First-principles data

Formula	Symmetry	Functional	Result
Ti7Si16TeO48	P2	r2SCANh	volume of the conventional unit cell (72 atoms) 845.3 Å³
AgRh3Cu6	Pm	PBEsol	volume of the conventional unit cell 127.0 Å³; number of atoms in the cell 10
ordered Cd0.5Hg0.5Se0.5Te0.5	R3m	PBEsol	volume of the conventional unit cell (hexagonal axes, 12 atoms) 377.2 Å³; volume per atom 31.43 Å³
InBN2	I-42d	PBEsol	volume of the conventional unit cell 152.4 Å³; number of atoms in the cell 16; volume per atom 9.522 Å³
Y4AsBiSb2	Cmmm	r2SCAN	volume of the conventional unit cell 463.2 Å³; number of atoms in the cell 16
ordered HgSe0.4Te0.6	Cm	PBEsol	volume of the conventional unit cell 645.3 Å³; number of atoms in the cell 20
Ba3Sn2As4	P21/c	r2SCAN+rVV10	volume of the conventional unit cell (Z = 4) 1181 Å³; volume per atom 32.81 Å³
PbCdSe2	P63mc	PBEsol	volume of the conventional unit cell (Z = 2) 235.7 Å³